Calculated properties

formula, space group, theory, mean absorption of a small sphere in water from 700 to 1350 nm [μm² per μm³], mean absorption of a small sphere in water from 400 to 700 nm [μm² per μm³]
SrNiGe, "Pnma, #62", r²SCAN, 8.1, 25.9
HgIn2Sn2, P21/m, r2SCAN+rVV10, 1.5, 6.9
LuNi, Pnma, r²SCAN, 4.8, 16.9
SrPt2Si2, "P4/nmm, #129", r²SCAN, 4.8, 29.9